First-principles data

Q: What does DFT (LDA) give for hexagonal Li$_{3}$P?
A: The absorption length at 30.4 nm (TDDFT) is 809.9 nm, the absorption length at 58.4 nm (TDDFT) is 57.9 nm, the 30.4 nm reflectivity calculated with time-dependent DFT is 0.03 %, the 58.4 nm reflectivity calculated with time-dependent DFT is 2.3 % and the absorption length ratio L$_{abs}$(30.4 nm)/L$_{abs}$(58.4 nm) is 14.0.

Task: estimate the DFT (LDA) result for V2BC in Cmcm.
Answer: absorption length at 30.4 nm (TDDFT) 15.8 nm, absorption length at 58.4 nm (TDDFT) 6.7 nm, 30.4 nm reflectivity calculated with time-dependent DFT 0.61 % and 58.4 nm reflectivity calculated with time-dependent DFT 27.6 %

Q: What does DFT (LDA) give for CaHfRh4Si4 in P4/mmm?
A: The absorption length at 30.4 nm (TDDFT) is 14.6 nm, the absorption length at 58.4 nm (TDDFT) is 12.9 nm, the 30.4 nm reflectivity calculated with time-dependent DFT is 1.44 % and the 58.4 nm reflectivity calculated with time-dependent DFT is 11.9 %.

Q: What does DFT (LDA) give for KHS in R3m, No. 160?
A: The absorption length at 30.4 nm (TDDFT) is 71.9 nm, the absorption length at 58.4 nm (TDDFT) is 15.2 nm, the 30.4 nm reflectivity calculated with time-dependent DFT is 0.41 %, the 58.4 nm reflectivity calculated with time-dependent DFT is 3.0 % and the absorption length ratio L$_{abs}$(30.4 nm)/L$_{abs}$(58.4 nm) is 4.7.

Task: estimate the DFT (LDA) result for Ru3RhB6 in P3m1.
Answer: absorption length at 30.4 nm (TDDFT) 21.1 nm, absorption length at 58.4 nm (TDDFT) 5.1 nm, 30.4 nm reflectivity calculated with time-dependent DFT 1.43 % and 58.4 nm reflectivity calculated with time-dependent DFT 35.5 %

Q: What does DFT (r2SCAN) give for Be$_{4}$N$_{2}$S in Fd$\bar{3}$m, No. 227?
A: The absorption length at 30.4 nm (TDDFT) is 41.9 nm, the absorption length at 58.4 nm (TDDFT) is 8.1 nm, the 30.4 nm reflectivity calculated with time-dependent DFT is 0.91 % and the 58.4 nm reflectivity calculated with time-dependent DFT is 31.4 %.